At the PBE level, CsGaSe2 [I-4] shows a net moment of 0.00 μB/atom. According to r²SCAN, nickel manganese fluoride (NiMnF8) [Imm2] has a net moment of 0.00 μB/atom. According to r²SCAN, thallium gold fluoride (TlAuF4) [Immm] has a net moment of 0.00 μB/atom. According to r²SCAN, barium nickel fluoride (BaNiF6) [R-3m] has a net moment of 0.00 μB/atom. According to r²SCAN, the Ti-Fe-Co-Al compound TiFeCo2Al2 [I4/mmm] has a net moment of 0.00 μB/atom. At the r2SCAN+rVV10 level, lanthanum aluminum germanide (LaAl2Ge2) [P-3m1] shows a net moment of 0.00 μB/atom. At the r2SCAN+rVV10 level, NaAsS2 [C2/c] shows a net moment of 0.00 μB/atom. At the r²SCAN level, lanthanum iridium telluride (LaIrTe) [Pnma] shows a net moment of 0.00 μB/atom. At the r²SCAN level, Na2InSbS4 [P2/m] shows a net moment of 0.00 μB/atom. At the r²SCAN level, tantalum manganese carbide (Ta3Mn3C) [I41md] shows a net moment of 0.32 μB/atom. At the r²SCAN level, Sc2Hf2O7 [Cc] shows a net moment of 0.00 μB/atom. According to r2SCAN+U, cesium iron oxide (CsFeO2) [P63mc] has a net moment of 0.00 μB/atom. At the r2SCAN+U level, magnesium nickel fluoride (Mg2NiF7) [P-1] (remark: the magnetic order is undecided) shows a net moment of 0.00 μB/atom. At the r2SCAN+rVV10 level, lithium manganese phosphide (LiMnP) [Imma] shows a net moment of 0.00 μB/atom. At the r2SCAN+rVV10 level, LiTl2YCl6 [Fm-3m] shows a net moment of 0.00 μB/atom. At the r²SCAN level, calcium beryllium silicide (CaBeSi) [P-6m2] shows a net moment of 0.00 μB/atom.